monoclinic TlGaSe2 (C2/c) was studied in AM05 (remark: it relaxed far from the starting structure), where its E_form equals -0.6 eV atom⁻¹. ordered HoGe0.25Si0.75 (Pmm2, No. 25) was studied in DFT (r2SCAN), where its E_form equals -0.9 eV atom⁻¹.